Simulation summary

formula & symmetry & system & method & remark & result \\
\hline
Rh$_{2}$Co$_{3}$Ni & C2/m, no. 12 & ε_[001] = +2%, uniaxial & HSE12s & doubtful: the cell isn't fully relaxed & calculated bandgap energy 0.0 eV \\
BaLi$_{2}$O$_{2}$ & I4$_{1}$/amd, no. 141 & - & rigid-ion Morse (force field) & - & volume per atom 16 Å3/atom \\
double perovskite WCoBa$_{2}$O$_{6}$ & - & - & r²SCAN+U & - & highest lattice vibrational frequency 812 cm^-1; arithmetic mean of the phonon frequencies 305 cm^-1; Debye temperature from the mean phonon frequency 585 K; width of the largest phonon bandgap 83 cm^-1; vibrational energy at 0 K 56.7 meV/atom; isochoric specific heat capacity (298 K) 0.330 J g⁻¹ K⁻¹ \\
Ti4C3 & Cmmm & spin-orbit: if heavy & anisotropic Eliashberg theory in r²SCAN & - & anisotropic Migdal–Eliashberg critical temperature T$_{c}$ (r²SCAN, SOC-corrected where applicable) 0.4 K \\
cubic Fe(110)/rhombohedral PdCoO$_{2}$(01$\bar{1}$2) stack & - & - & r²SCAN+rVV10 & - & work of separation per unit area 3.39 J/m2; closest atomic contact across the interface 2.02 Å; work function of Fe minus that of PdCoO$_{2}$ -0.07 eV \\
Co4ZnGa11 & P2/m & - & r²SCAN & - & Re(ε) at 633 nm 18; imaginary part of the dielectric function at 633 nm 18 \\
SrCoTeO$_{5}$ & C2/c, no. 15 & - & r²SCAN+U and HSE06 & - & low-frequency dielectric constant 11 \\
Ba$_{11}$Bi$_{9}$O$_{30}$ & P$\bar{1}$, no. 2 & - & r²SCAN & - & calculated band gap in the presence of spin-orbit coupling 0.00 eV \\
zircon-type NbBO$_{4}$(100)/tetragonal ZnGeP$_{2}$(101) heterostructure & - & - & r²SCAN+rVV10 with HSE06 band edges & - & band offset VBM(NbBO$_{4}$) − VBM(ZnGeP$_{2}$) -3.65 eV; band offset CBM(NbBO$_{4}$) − CBM(ZnGeP$_{2}$) -1.22 eV \\
SrSb$_{4}$O$_{11}$ & P6$_{3}$22, no. 182 & - & r²SCAN & - & volume per atom 13 Å3/atom \\
IrAl5 & Pmmm & - & r²SCAN & - & volume per atom 15 Å3/atom \\
C$_{16}$H$_{15}$NOS & P1, no. 1 & - & r²SCAN+rVV10 & - & average QTAIM atomic volume of C 9.6 Å³; average QTAIM atomic volume of H 6.2 Å³; average QTAIM atomic volume of O 18.6 Å³; average QTAIM atomic volume of N 11.4 Å³; average QTAIM atomic volume of S 25.8 Å³ \\
CrIrO$_{4}$ & I4$_{1}$md, no. 109 & - & r²SCAN & the magnetic order is undecided & net magnetization 0.2 μB/atom \\
URhAl & P$\bar{6}$2m, no. 189 & - & r²SCAN & - & Al 3p orbital occupancy per atom 1.9; occupied Al 3p band centre relative to E$_{F}$ -2.81 eV \\
LaPdGeO & P4/nmm, no. 129 & - & PBEsol+DMFT & - & largest long-lived d-shell local moment in the paramagnetic state 0.000 μB; largest instantaneous d-shell magnetic moment 0.749 μB; quasiparticle mass renormalisation 1.010 \\
HfTiFe$_{2}$Co$_{2}$Al$_{2}$ & P$\bar{4}$m2, no. 115 & - & r²SCAN & - & energy above the ground-state hull 56 meV/atom; cohesive energy per atom 5.04 eV/atom; ρ 8.38 g cm⁻³; DFT+SOC formation energy -0.414 eV/atom \\
NbVNiPt & Pmmm, no. 47 & - & r²SCAN & - & density of states at the Fermi energy 0.70 per eV per atom \\
NaLiTa2S4 & P-3m1 & - & LDA (VWN) & - & hole effective mass (harmonic mean over directions) 0.616 m₀ \\
Ca$_{3}$Al$_{2}$Ge$_{3}$O$_{12}$ & Ia$\bar{3}$d, no. 230 & - & r²SCAN & - & net magnetization 0.0 μB/atom \\
La4Y2Si3Se3 & C2/m & - & r²SCAN & - & mean density of states in a window of roughly ±0.4 eV centred on E$_{F}$ 0.349 states/eV per atom \\
P-6m2 LiPd(0001) on Cmce KO(111), fit 2 & - & - & r²SCAN+rVV10 with HSE06 band edges & this method failed a lab check: a barrier's change between two metals on one substrate & Φ$_{Bn}$ 3.32 eV; Φ$_{Bp}$ 0.915 eV \\
Cu4Mn13Al11Te32 & P-4 & - & r²SCAN+rVV10 & - & ρ 4.94 g cm⁻³; ΔE vs. competing phases 29 meV/atom; cohesive energy per atom 3.53 eV/atom; total density of states (TDOS) at E$_{F}$ 0.30 per eV per atom \\
B2 TiTc(110)/TiSi$_{2}$(021) [Cmcm] stack & - & - & r²SCAN+rVV10 & - & work of separation per unit area 4.18 J/m2; closest atomic contact across the interface 2.25 Å; work function of TiTc minus that of TiSi$_{2}$ -0.26 eV \\
Ti$_{3}$SnO$_{7}$ & P2$_{1}$/m, no. 11 & - & HSE & - & calculated bandgap energy 2.5 eV \\
Mg$_{2}$RuIrSn$_{4}$ & Amm2, no. 38 & - & r²SCAN & - & calculated bandgap energy 0.0 eV \\
La4BiAs2Te & P-1 & - & PET-OMat-S (machine-learned potential) & - & E$_{f}$ -1.4 eV/atom \\
Zn$_{3}$Ga$_{3}$Sb$_{2}$AsS$_{3}$ & Cm, no. 8 & - & SCAN+rVV10 & - & average electron effective mass 0.12 m₀ \\
NiCu3 & P-6m2 & - & r²SCAN & - & imaginary dielectric function ε$_{2}$ (interband only) at 0.5 eV 67; imaginary dielectric function ε$_{2}$ (interband only) at 0.75 eV 37; imaginary dielectric function ε$_{2}$ (interband only) at 1 eV 26; imaginary dielectric function ε$_{2}$ (interband only) at 1.25 eV 21; imaginary dielectric function ε$_{2}$ (interband only) at 1.5 eV 19; imaginary dielectric function ε$_{2}$ (interband only) at 2 eV 16 \\
Ca3Zn2Ga4 & C2/m & - & r²SCAN & - & imaginary dielectric function ε$_{2}$ (interband only) at 0.5 eV 37; imaginary dielectric function ε$_{2}$ (interband only) at 0.75 eV 33; imaginary dielectric function ε$_{2}$ (interband only) at 1 eV 24; imaginary dielectric function ε$_{2}$ (interband only) at 1.25 eV 28; imaginary dielectric function ε$_{2}$ (interband only) at 1.5 eV 26; imaginary dielectric function ε$_{2}$ (interband only) at 2 eV 19 \\
Ni2CdZn2Se5 & I-4m2 & - & GGA-PBEsol & - & volume per atom 22 Å3/atom \\
Ga$_{3}$BN$_{4}$ & Cm, no. 8 & - & r²SCAN & - & average electronic dielectric constant 5.39 \\
Sc$_{3}$ZnO & Cmcm, no. 63 & - & r²SCAN & - & dimensionless electron–phonon coupling (EPC) strength λ 0.22; relative contribution of the three lowest phonon branches to λ 27 %; superconducting critical temperature T$_{c}$ 0.00 K; anisotropic superconducting transition temperature 0.00 K; electronic specific heat coefficient γ including electron-phonon enhancement 5.9 mJ/(K² mol of formula units); electronic density of states N(E$_{F}$) for both spin directions 0.41 per eV per atom \\